Computed values

r²SCAN+rVV10 run on Rb₂Al₂Sb₃ (#12) finished: phonon entropy at 50 K = 58.1 J/(mol K), phonon entropy at 100 K = 132.3 J/(mol K), phonon entropy at 200 K = 233.1 J/(mol K), phonon entropy at 298 K = 298.2 J/(mol K), phonon entropy at 600 K = 417.2 J/(mol K), phonon entropy at 1000 K = 506.1 J/(mol K)
r²SCAN run on MgNiAl₂ (#63) finished: ΔE_hull = 39 meV/atom, atomization energy per atom = 3.76 eV/atom, density of states at the Fermi level = 0.33 per eV per atom, γ_bare = 3.12 mJ/(mol K²), calculated density = 3.66 g/cm³
r²SCAN run on LaMg2Sn2 (P4/mmm) finished: ΔE_hull = 55 meV/atom, atomization energy per atom = 3.30 eV/atom, density of states at the Fermi level = 0.38 per eV per atom, γ_bare = 4.55 mJ/(mol K²), calculated density = 5.26 g/cm³, E_form (SOC) = -0.526 eV/atom
PBEsol+DMFT run on V₆In₂N (#225) finished: Sommerfeld coefficient γ = 36.828 mJ/(mol K²)
r²SCAN run on SrCrIrP₂ (#119) finished: ΔE_hull = 0.0 meV/atom, atomization energy per atom = 4.76 eV/atom, density of states at the Fermi level = 0.34 per eV per atom, γ_bare = 4.05 mJ/(mol K²), calculated density = 7.04 g/cm³, E_form (SOC) = -0.918 eV/atom
r²SCAN, harmonic run on Mg2NCl (R-3m) finished: r2SCAN ratio of the top to the bottom of the first phonon gap (1 if gapless) = 1, r2SCAN ZPE = 57.3 meV/atom, vibrational contribution to the entropy at 298 K using the r²SCAN functional = 82.8 J/(mol K)
r²SCAN run on Ag₂MgSnS₄ (#82) finished: 300 K volume = 24.08 Å^3/atom, mass density at 300 K = 4.20 g/cm³, bulk modulus without zero-point or thermal effects = 57 GPa, volumetric elastic modulus at 0 K = 56 GPa, volumetric elastic modulus at 300 K = 55 GPa, Cp at 300 K = 183.2 J/(mol K)
r²SCAN run on BaRhF₅ (#19) finished: CV at 50 K = 36.4 J/(mol K), CV at 100 K = 79.1 J/(mol K), CV at 200 K = 126.0 J/(mol K), CV at 298 K = 147.0 J/(mol K), CV at 600 K = 166.6 J/(mol K), CV at 1000 K = 171.5 J/(mol K)
r²SCAN run on Mg2PdZn5 (I4/mmm) finished: ΔE_hull = 112 meV/atom, atomization energy per atom = 2.06 eV/atom, density of states at the Fermi level = 0.29 per eV per atom, γ_bare = 5.52 mJ/(mol K²), calculated density = 6.57 g/cm³
PBEsol+DMFT run on ScHfTi₂Sb₂ (#107) finished: Sommerfeld coefficient γ = 14.694 mJ/(mol K²)
PBEsol+DMFT run on ZrMoN (#129) finished: Sommerfeld coefficient γ = 3.063 mJ/(mol K²)
r²SCAN run on CaCoP (C2/m) finished: ΔE_hull = 144 meV/atom, atomization energy per atom = 4.17 eV/atom, density of states at the Fermi level = 0.43 per eV per atom, γ_bare = 3.00 mJ/(mol K²), calculated density = 3.93 g/cm³